DFT results

| Crystal | Symmetry | Theory | Result |
|---|---|---|---|
| WNF | Pnma | r2SCAN | unit-cell volume 149.2 Å³; number of atoms in the cell 12 |
| Ag2SnPbBr6 | #8 | LDA | unit cell volume (20 atoms) 665.9 Å³ |